Computed values

formula & space group & system & method & result \\
\hline
AgCuHgSnTe$_4$ & I$\bar{4}$, No. 82 & - & r²SCAN+rVV10 & bulk modulus 48 GPa \\
Ag$_2$SnSiTe$_4$ & Fmm2, No. 42 & absolute temperature 300 K & r²SCAN+rVV10 & frequency below which heat is carried (50%) 24 cm-1; frequency below which heat is carried (90%) 88 cm-1 \\